According to band alignment in G0W0 (on r2SCAN's bands), the (001) surface of Ga7P7H3Cl3 in C2/m has a surface G0W0 ionization potential of 8.17 eV and an EA (G0W0, most stable surface) of 5.29 eV.